Calculated properties

* La2SnS5 (Pbam): HSE06 + SOC intrinsic a-axis thermopower at 900 K 42 μV/K, intrinsic Seebeck coefficient along the b axis at room temperature -843 μV/K, intrinsic Seebeck coefficient along the b axis at 600 K -470 μV/K, intrinsic Seebeck coefficient along the b axis at 900 K -355 μV/K